DFT results

At the r2SCAN+rVV10 level, TlLaSe3 (space group No. 59) shows a volume of the conventional unit cell (10 atoms) of 298.9 Å³ and a volume per atom of 29.89 Å³.

According to MACE-MPA-0 (machine-learned potential), InAlN2 (space group No. 8) has a volume of the conventional unit cell (24 atoms) of 314.5 Å³.

At the r2SCAN level, LuPt2Cd (space group Fm-3m) shows a volume of the conventional unit cell (16 atoms) of 294.6 Å³ and a volume per atom of 18.41 Å³.

According to PBEsol, FePt3B4 (space group No. 25) has a volume of the conventional unit cell of 79.01 Å³ and a number of formula units Z of 1.

At the optB88-vdW level, Ta2Mo2Ge3Si5 (space group Amm2) shows a volume of the conventional unit cell (24 atoms) of 364.3 Å³ and a volume per atom of 15.18 Å³.

At the rev-vdW-DF2 level, Ge3S2Se4 (space group No. 164) shows a volume of the conventional unit cell (9 atoms) of 197.3 Å³.

According to r2SCAN, L12 Fe3Al (space group Pm-3m) has a volume of the conventional unit cell of 48.35 Å³ and a number of formula units Z of 1.

At the r2SCAN level, RbPO3 (space group No. 63) shows a volume of the conventional unit cell (Z = 4) of 328.4 Å³.

According to r2SCAN+rVV10, Ti2VC (space group No. 194) has a volume of the conventional unit cell (8 atoms) of 105.5 Å³ and a volume per atom of 13.18 Å³.

At the PBEsol level, AgCoSe2 (space group No. 12) shows a volume of the conventional unit cell of 154.4 Å³, a number of formula units Z of 2 and a volume per atom of 19.30 Å³.

According to r2SCAN, Na2TaAsO6 (space group No. 148) has a volume of the conventional unit cell (hexagonal axes) of 316.4 Å³ and a number of atoms in the cell of 30.

At the mBEEF level, GaIn4N5 (space group No. 44) shows a volume of the conventional unit cell of 295.1 Å³, a number of formula units Z of 2 and a volume per atom of 14.76 Å³.